First-principles data

Compound; Space group; Functional; Remark; Result
BiSe2; C2/m; r²SCAN+D4; -; net moment 0.00 μB/formula unit
RuFeSrO₆; P312; r2SCAN; other calculations of this phase find no net moment; magnetic moment 5.78 μB per formula unit
RuS; F4̄3m; r2SCAN; -; total spin moment 0.00 μB/formula unit
Sc5Sb4Se; I4/m; r2SCAN; -; magnetic moment 0.00 μB per formula unit
InLiOF₂; Pnma; r²SCAN+rVV10; -; net magnetic moment 0.00 μB per formula unit
Pd₅LiP; P4/mmm; r2SCAN; -; total spin moment per formula unit 0.00 μB
CoCaF₄; I4₁/a; HSEsol; other calculations of this phase find no net moment; net magnetic moment 3.0 μB/formula unit
AcPdGe3; I4mm; r2SCAN; -; net magnetic moment 0.00 μB per formula unit
Pd7Pt; Fm-3m; PBE; -; net moment 0.00 μB per formula unit
ThTe₂; P3̄m1; HSE06+D3; -; magnetic moment per formula unit 0.00 μB
FeCrO₃; R32; r2SCAN; -; total magnetic moment per formula unit 0.00 μB
NiPd2Be2; I4/mmm; r2SCAN; -; magnetic moment per formula unit 0.00 μB
Co₂NbMg; Fm3̄m; LDA; other calculations of this phase find no net moment; net magnetic moment per formula unit 0.56 μB
VTi₃O₄; Pm3̄n; r2SCAN; -; net moment 0.53 μB/formula unit
AgLi₃Nd₂; R3̄m; WC; another spin order may be lower; magnetic moment 9.05 μB per formula unit
PbPt₃Sb₂; Cmcm; r2SCAN; -; total magnetic moment per formula unit 0.00 μB
Zr₂ScNaSe₆; P3̄1m; r²SCAN+rVV10; -; magnetic moment 0.00 μB/formula unit
TlPd₅As; P4/mmm; r²SCAN+rVV10; -; magnetic moment per formula unit 0.00 μB
PdNa₂Br₆; P3̄1m; rev-vdW-DF2; -; net moment per formula unit 0.00 μB
Mo₂ScN₃; P3m1; r2SCAN; -; total magnetic moment 0.00 μB/formula unit
RuLi₃; P6₃/mmc; PBEsol+SOC; another spin order may be lower; net magnetic moment 0.64 μB/formula unit
rock salt CrTe; -; r2SCAN; -; total magnetic moment per formula unit 4.0 μB
Mn₂LiRbAs₂; P4/nmm; r2SCAN; -; net magnetic moment 0.00 μB/formula unit
Bi₂ErO₄I; P4/mmm; r²SCAN+rVV10; 4f moments left out; magnetic moment 0.00 μB/formula unit
BiLiSe₂; I4₁/amd; r2SCAN; -; total spin moment 0.00 μB/formula unit
V₂NiS₄; Fd3̄m; r2SCAN; -; net moment per formula unit 2.01 μB
CoSr₂SbO₆; C2/m; r²SCAN+U; -; magnetic moment 0.00 μB/formula unit
VI₃; P6₃/mcm; r²SCAN+U+rVV10; the magnetic order is undecided; net moment 0.00 μB per formula unit
FeCo₂Si; Fm3̄m; PBEsol+SOC; -; total spin moment 5.14 μB/formula unit
Fe₂CrCSn; P4/mmm; r²SCAN+SOC; another spin order may be lower; total spin moment 4.68 μB per formula unit
PtNO₂F₆; Cmmm; vdW-DF2; -; magnetic moment 1.00 μB/formula unit
Hf2Mn4Al3; P-3m1; LDA; another spin order may be lower; magnetic moment 3.00 μB/formula unit